Ca3BN3 [P4/mmm], holes; r2SCAN + spin-orbit coupling (remark: The undoped crystal's own electrons and holes change the coefficient by 10 μV/K or more up to 10¹⁸ per cm³ at 900 K, and the second set's often at heavier doping and lower temperature too. Those values hang on the gap, and on giving electrons and holes the same relaxation time. r2SCAN usually makes a gap too narrow. HSE06 gives these bands a gap of 1.32 eV); peak τ-scaled power factor σS²/τ at room temperature: 14 ×10¹⁰ W/(m K² s); peak τ-scaled power factor σS²/τ at 600 K: 27 ×10¹⁰ W/(m K² s); peak τ-scaled power factor σS²/τ at 900 K: 39 ×10¹⁰ W/(m K² s)
monoclinic C₂O₆V [C2/c]; HSE06; maximum absolute local magnetic moment on V (atomic-sphere integration): 0.80 μB
monoclinic AsFeS [P2₁/c], chlorine at the sulfur position (ClS); r2SCAN with HSE06 band edges; zero-phonon line energy E_ZPL for capture of a hole by the defect with charge 0: 0.68 eV; relaxation energy for hole capture in charge state 0: 0.15 eV; mean energy of the phonons coupled to hole capture by a centre of charge 0: 37 meV; HR factor S, lower limit (h⁺ capture, charge state 0): 4.2; classical hole capture barrier (q = 0): 0.45 eV; emission peak energy for radiative hole capture in charge state 0: 0.52 eV
Sc8TiGa2 [C2/m]; r2SCAN; titanium electric field gradient (V_zz): -1.67 ×10²¹ V/m²; quadrupole asymmetry parameter for titanium: 0.55; magnitude of the Ti quadrupole coupling constant: 9.98 MHz; highest-frequency Ti NQR line: 2.07 MHz; gallium electric field gradient (V_zz): 0.86 ×10²¹ V/m²; quadrupole asymmetry parameter for gallium: 0.85
orthorhombic S₂Te₃Zn₅ [Imm2]; r2SCANh; theoretical bandgap energy: 1.88 eV
tetragonal BaLa₂O₅Pd [P4/mbm], chlorine at the oxygen position (ClO) (6-fold site), 1 in 20; r2SCAN+D3(BJ)-ATM; total spin moment per cell: 1 μB; highest spin moment of any atom: 0.639 μB
CaCr on amorphous ZrO₂; r2SCAN (remark: a learned potential made the glass; this method failed a lab check: effective work function on HfO₂); effective work function: 3.583 eV
rhombohedral Ag₃C₆LiNa₂ [R32]; PET-OMat-S+D3(BJ) (machine-learned potential); atomic volume: 19.3 Å³/atom
La2RhGe3 [Pmm2]; r2SCAN; absorption cross section per unit volume of a small sphere in water from 400 to 700 nm: 16 μm²/μm³; absorption cross section per unit volume of a small sphere in water from 700 to 1350 nm: 5.0 μm²/μm³
C18H28Br2O2 [P-1]; r2SCAN+rVV10; average Bader volume of C: 8.7 Å³; average Bader volume of H: 7.0 Å³; average Bader volume of O: 14.3 Å³; average Bader volume of Br: 32.2 Å³
monoclinic BLiO₅U [P2₁/c]; r2SCAN; boron electric field gradient (V_zz): 3.01 ×10²¹ V/m²; quadrupole asymmetry parameter for boron: 0.16; magnitude of the B quadrupole coupling constant: 2.95 MHz; highest-frequency B NQR line: 1.48 MHz
C49 HfSi2 [Cmcm], dilute Ga solute; r2SCAN (remark: it replaces Si); enthalpy of solution at saturation: -0.18 eV; volume difference relative to the pure host: 1.7 Å³ per solute atom
tetragonal AlGaSe₄Zn [I-4]; r2SCAN; ion-clamped dielectric constant: 6.19; lattice contribution to the permittivity ε_latt: 2.95; refr. index: 2.49; Δn: 0.009; sub-bandgap reflectance: 0.182; electronic polarizability α_e: 25.5 Å³ per formula unit
monoclinic MgNiO₇P₂ [P2₁/c]; r2SCAN+U; stiffness coefficient c46: -21.6 GPa
orthorhombic MnSn₃Te₄ [Cmmm]; r2SCAN+rVV10; number of electrons in occupied 3d states per Mn atom: 5.4; mean energy of the filled manganese 3d states measured from the Fermi level: -4.13 eV; number of electrons in occupied 5s states per Sn atom: 1.9; mean energy of the filled tin 5s states measured from the Fermi level: -6.63 eV; number of electrons in occupied 5p states per Sn atom: 2.0; number of electrons in occupied 5s states per Te atom: 1.8
monoclinic Cl₆K₂PbTl [P2₁/c]; r2SCAN+rVV10; theoretical E_g^SOC: 0.00 eV